* AsS₂Te (P1), (010)-oriented surface, S termination above Te, from the bulk band edges: r2SCAN+rVV10 surface IP 5.02 eV
* HfRb₂Se₆U₂ (C2/m): r2SCAN+rVV10 calculated bandgap 0.30 eV
* ZnHg3Te4 (R3m): r2SCAN volume per atom 33.7 Å³ per atom
* GaNiPtY (P6₃mc): r2SCAN reflectance at 450 nm 46 %, reflectance at 550 nm 56 %, reflectance at 633 nm 59 %, reflectance at 650 nm 61 %
* CuPd₂Sn (Fm3̄m): r2SCAN volume per atom 15.4 Å³ per atom
* ordered MgSiAs₁.₅P₀.₅ (C2), O-for-As substitution, 2a site (0, 0.7, 0), most favorable growth conditions for the defect: r2SCAN with HSE06 band edges formation energy at the VBM for charge state +1 1.66 eV, formation energy at the VBM for charge state 0 2.48 eV, formation energy at the VBM for charge state -1 3.54 eV
* IrNiPd₄ (Amm2): PET-OMat-S (machine-learned potential) bulk modulus B0 189 GPa
* D019 YAl3 (P63/mmc): r2SCAN mean energy for a set of vacant lattice sites 1.65 eV
* BCaCo (P4/nmm): r2SCAN+rVV10 single-crystal elastic constant C11 207 GPa, single-crystal elastic constant C12 35.7 GPa, single-crystal elastic constant C13 18.7 GPa, single-crystal elastic constant C33 76.1 GPa, single-crystal elastic constant C44 20.5 GPa, single-crystal elastic constant C66 89.1 GPa
* beta-Ag₂Te (P2₁/c): r2SCAN with spin–orbit coupling (remark: The undoped crystal's own electrons and holes change the coefficient by 10 μV/K or more up to 10²⁰ per cm³ at 300 K, up to 10²⁰ at 600 K and up to 10²⁰ at 900 K, and the second set's often at heavier doping and lower temperature too. Those values hang on the overlap, and on giving electrons and holes the same relaxation time. r2SCAN can close a real gap. HSE06 gives these bands a gap of 0.03 eV) ratio of electrical conductivity to relaxation time at 300 K without doping 3.2 ×10¹⁸ per Ω m s, ratio of electrical conductivity to relaxation time at 600 K without doping 5.9 ×10¹⁸ per Ω m s, ratio of electrical conductivity to relaxation time at 900 K without doping 9.1 ×10¹⁸ per Ω m s
* AgInS₂ (R3̄m): r2SCAN+rVV10 with independent particles and HSE06's gap polarization anisotropy of the absorption onset 0.56 eV, IPA optical dielectric constant 6.20, theoretical maximum solar cell efficiency for a film 500 nm thick 7.3 %, linear absorption coefficient at a wavelength of 589 nm 0.00 per μm
* BiCl₈KMn₂ (P1̄): r2SCAN+U+rVV10 magnetic moment per atom 0.00 μB/atom